At the SevenNet-0 (machine-learned potential) level, CdZn2O3 (space group Imm2) shows a unit cell volume of 165.5 Å³, a number of atoms in the cell of 12 and a volume per atom of 13.79 Å³.

According to PBE, Ni3Pt2Be2 (space group I4/mmm) has a unit cell volume of 156.9 Å³ and a number of formula units Z of 2.